First-principles data

* trigonal Sr3ThTl2Pb6 (P-3m1): r2SCAN+rVV10 unit cell volume 393.6 Å³, number of formula units Z 1, volume per atom 32.80 Å³
* FeB (P-6m2): SCAN unit cell volume (Z = 1) 15.95 Å³
* rhombohedral ScAlN2 (R-3m): GGA-PBE cell volume V (hexagonal axes) 120.5 Å³, number of formula units Z 3, volume per atom 10.04 Å³
* hexagonal Zr4AuInN2 (P-6m2): GGA-PBEsol unit cell volume 132.6 Å³, number of atoms in the cell 8
* MgCd2SbClI2 (Pm): MACE-MPA-0 (machine-learned potential) volume of the conventional unit cell 274.5 Å³, number of atoms in the cell 7
* hexagonal dinickel boride (Ni2B) (P63/mmc): SevenNet-0 (machine-learned potential) unit-cell volume (6 atoms) 56.69 Å³
* In (I4/mmm): r²SCAN cell volume 52.58 Å³, number of atoms in the cell 2
* Mg2AlGaTe2Se3 (C2/m): r2SCAN+D3(BJ) unit cell volume 909.1 Å³, number of formula units Z 4
* orthorhombic SnGe3S4 (Cmmm): PET-OMat-S (machine-learned potential) cell volume 341.5 Å³, number of formula units Z 2
* orthorhombic TiMnSn2O8 (Immm): GGA-PBEsol cell volume 263.1 Å³, number of formula units Z 2
* rhombohedral copper indium sulfide (CuInS2) (R-3m): GGA-PBE cell volume (hexagonal axes) 218.3 Å³, number of formula units Z 3, volume per atom 18.19 Å³
* orthorhombic ordered Cd0.5Mg0.5S0.5Te0.5 (Pmm2): DFT-LDA volume of the conventional unit cell 111.9 Å³, number of atoms in the cell 4, volume per atom 27.98 Å³
* tetragonal LaTaSbO (P4/nmm): GGA-PBEsol volume of the conventional unit cell (8 atoms) 166.0 Å³
* tetragonal ZnGeO2 (P4mm): r2SCAN+rVV10 cell volume 57.48 Å³, number of formula units Z 1
* HCl (I4mm): r2SCAN+D3(BJ) (remark: doubtful) unit-cell volume 76.51 Å³, number of formula units Z 2
* orthorhombic W2MoSi6 (C222): GGA-PBE unit cell volume (Z = 2) 244.1 Å³
* rhombohedral dimolybdenum carbide (Mo2C) (R-3m): GAM cell volume (hexagonal axes) 109.5 Å³, number of formula units Z 3, volume per atom 12.17 Å³
* Ba2NbO2F4 (I4/mmm): GGA-PBEsol unit cell volume (18 atoms) 263.9 Å³
* cubic RhPdIn2 (Fm-3m): GGA-PBEsol volume of the conventional unit cell 267.1 Å³, number of atoms in the cell 16
* 2H-gallium antimonide: GGA-PBEsol conventional cell volume 114.1 Å³, number of formula units Z 2, volume per atom 28.51 Å³
* CaF2 (Fm-3m): DFT-LDA cell volume V (Z = 4) 151.0 Å³, volume per atom 12.58 Å³
* tetragonal PbVO3 (P4/nmm): r²SCAN cell volume V 152.4 Å³, number of formula units Z 2
* MgAgInSn (F-43m): PET-OMAD-S (machine-learned potential) unit cell volume 350.7 Å³, number of formula units Z 4
* tetragonal Mg5In4Sn (P4/mmm): r²SCAN conventional cell volume 228.3 Å³, number of formula units Z 1
* beta-VTeO4 (P21/c): r2SCAN+U unit-cell volume 325.2 Å³, number of atoms in the cell 24
* Cu3Ga (I4/mmm): GGA-PBEsol unit-cell volume (Z = 2) 96.08 Å³
* tetragonal Ta4MoSb4 (I4/m): r²SCAN volume of the conventional unit cell 378.0 Å³, number of formula units Z 2
* tetragonal Ru2Co2Cu2AlGa (P4mm): GGA-PBEsol unit cell volume 96.70 Å³, number of formula units Z 1, volume per atom 12.09 Å³
* rhombohedral Li9Mn4Ti3O16 (R3): r²SCAN cell volume V (hexagonal axes) 852.5 Å³, number of atoms in the cell 96
* hexagonal La3RuGa2Zn3 (P-62m): PET-OMat-S (machine-learned potential) unit cell volume (Z = 1) 200.7 Å³, volume per atom 22.30 Å³
* rhombohedral lead(II) sulfide (PbS) (R3): GGA-PBE conventional cell volume (hexagonal axes) 2559 Å³, number of formula units Z 27
* Ni3Si2 (Cmcm): GGA-PBEsol cell volume V (Z = 16) 886.4 Å³, volume per atom 11.08 Å³